DFT results

BaCuScTe3 (Cmcm, No. 63); r2SCAN+rVV10; shear modulus of elasticity 25.7 GPa; Young's modulus 64.7 GPa; ν 0.26; ρ 6.01 g/cm^3; bulk modulus B 44.9 GPa; universal anisotropy index A^U 0.63
Li2ScPuS4 (P2/m, No. 10); r2SCAN shifted to the HSE06 gap; theoretical absorption edge offset above Eg 0.25 eV; threshold energy for direct absorption of 10 per micrometer 2.14 eV; linear absorption coefficient (direct transitions, 589 nm) 9.5 per μm; ideal PCE at 0.5 μm absorber thickness (direct transitions only) 25.1 %
CdCrF6 (R-3, No. 148); r2SCAN+U; cadmium electric field gradient (Vzz) -0.86 ×10²¹ V/m²; EFG asymmetry parameter η at the Cd site 0.00; chromium electric field gradient (Vzz) 10.6 ×10²¹ V/m²; EFG asymmetry parameter η at the Cr site 0.00; magnitude of e²qQ/h at the Cr site 38.5 MHz; Cr NQR frequency ν_NQR (highest line) 19.3 MHz
SbTaO4 (I41/a, No. 88); r2SCAN meta-GGA; formation energy -2.21 eV atom⁻¹
ZnRh2Se4 (Fd-3m); r2SCAN meta-GGA; Zn root mean square displacement (1D RMSD) at 298 K 0.096 Å; Rh root mean square displacement (1D RMSD) at 298 K 0.068 Å; Se root mean square displacement (1D RMSD) at 298 K 0.076 Å
Co4BP3 (Pm, No. 6); r2SCAN meta-GGA; Re(ε) at 633 nm 12; ε2 at 633 nm 21
PdAg2Au3 (P21/m, No. 11); r2SCAN meta-GGA; CIE L* 82; CIELAB a* 1; color parameter b* 9; C* (CIELAB color) 9
ZrGeTe3Se (Cmc21, No. 36); r2SCAN and r2SCAN+rVV10; ion-clamped dielectric constant 11.3; ionic part of the relative permittivity 2.92; index of refraction 3.37; birefringence Δn 0.486; R (below Eg) 0.294; electronic polarisability 32.4 Å³ per formula unit
Ag2CdSiTe4 (Pc, No. 7); r2SCAN+rVV10; lattice contribution to the thermal conductivity at 300 K, maximized over direction (Boltzmann equation, r2SCAN functional) 0.69 W/m-K
Zn2HgSeTe2 (Cm, No. 8); Stillinger-Weber (force field) (remark: without LO-TO splitting); maximum zone-center phonon frequency (no LO-TO splitting) 306 cm-1
SiSe (silicon monoselenide) (C2, No. 5); r2SCAN+rVV10; Re(ε) at 633 nm 7.5; ε2 at 633 nm 1.0
HfO2 (hafnium(IV) oxide) (I41/amd, No. 141), temperature: 300, grain: 20; Boltzmann equation in PET-MAD, on a structure that the potential relaxed and DFT didn't; average lattice thermal conductivity at 300 K for a grain size of 20 nm (BTE, machine-learning potential) 6.19 W/m-K
PtGeSe (Pca21, No. 29), substitutional N on the Se site (NSe); r2SCAN with HSE06 band edges; number of unpaired electrons (q = 0) 1; number of unpaired electrons (q = -1) 0.00
La3Ru2Cu4 (C2/m, No. 12); r2SCAN meta-GGA; formation energy -0.12 eV atom⁻¹
Cs2ZnF4 (I4/mmm); r2SCAN meta-GGA; atomic volume 18.9 Å³ per atom
C14H18 (P21/c, No. 14); r2SCAN with spin–orbit coupling; valence-band spin splitting 0.00 meV; linear spin-splitting coefficient for holes 0.00 eV Å; spin-orbit-induced spin splitting in the conduction band 0.00 meV; spin-splitting coefficient α for conduction electrons 0.00 eV Å
NaNp2F8 (C2/m, No. 12); r2SCAN+U; μ0M 0.58 T; electron spin polarisation at εF 100 %
Mg5In4Sn (P4/mmm, No. 123); r2SCAN meta-GGA; Drude plasma frequency 8.70 eV; Fermi velocity vF (rms) 13.6 ×10⁵ m/s; product of electrical resistivity ρ and carrier mean free path λ 9.23 ×10⁻¹⁶ Ω m²; lowest Drude plasma frequency 7.32 eV; Drude plasma energy (maximum over directions) 9.31 eV; ρ × λ (best axis) 8.32 ×10⁻¹⁶ Ω m²
Mg2ZrV2O6 (Pnma, No. 62); r2SCAN+U; ρ 4.71 g/cm^3
Nb6GeSb (Pm-3); r2SCAN meta-GGA; ρ 8.79 g/cm^3; energy relative to competing phases 40 meV atom⁻¹; cohesive energy 5.96 eV atom⁻¹; density of states at the Fermi level 1.23 per eV per atom
pyrochlore gadolinium digermanate; r2SCAN meta-GGA; energy offset ΔE to the next same-spin valence band 0.16 eV
Ti2GaC MAX phase (P63/mmc, No. 194); r2SCAN meta-GGA; shear modulus of elasticity 119 GPa; Young's modulus 283 GPa; ν 0.19; ρ 5.41 g/cm^3; bulk modulus B 151 GPa; universal anisotropy index A^U 0.03
Pd6Sn2P (P-62m); r2SCAN meta-GGA; CIE L* 82; CIELAB a* -2; color parameter b* 7; C* (CIELAB color) 7
Tm(0001) [P63/mmc] on a Sr2Nb5O9(001) [P4/mmm] substrate; r2SCAN+rVV10; W_sep 2.48 J/m2; d_min (film–substrate) 2.28 Å; contact potential difference Φ(Tm) − Φ(Sr2Nb5O9) 0.64 eV